* Mn$_5$Cl$_8$ in No. 166: r2SCAN+U+rVV10 ρ 3.14 g/cc, formation energy ΔE$_{cp}$ relative to the most competing phases 105 meV per atom, DOS at E$_F$ 0.01 per eV per atom
* PbSnI$_4$ in No. 11: r2SCAN r2SCAN mean in-plane electron effective mass m$_e$* 0.23 m0
* ZrIBr in No. 11: r2SCAN+rVV10 ρ 5.67 g/cc, formation energy ΔE$_{cp}$ relative to the most competing phases 31 meV per atom, cohesive energy (E$_{coh}$) 4.22 eV/atom
* NiAs-type chromium monotelluride, (10-10) slab, 10.7 Å thin film: PBE density of states N(E) averaged over approximately E$_F$ ± 0.2 eV 0.442 states/eV per atom, spin polarisation near the Fermi level 66.00 %, maximum spin magnetic moment on a single atom 3.731 μ_B